Computed values

Q: What does r2SCAN, harmonic give for MgO2 [Pnnm, orthorhombic]?
A: The ratio of the lowest phonon gap's upper edge to its lower (1 if there is no gap) by r2SCAN is 1.49, the zero-point energy by r2SCAN is 78.3 meV per atom and the vibrational entropy at 298 K by r2SCAN is 42.9 J/(mol K).